Computed values

Within r2SCAN+rVV10, monoclinic As2Te5 in C2/m (at T = 300 K) is found to have a median mean free path of heat carriers of 8.1 nm, a median velocity of the phonons responsible for heat conduction of 1.4 km s⁻¹ and a median τ_ph (heat carriers) of 6.9 ps.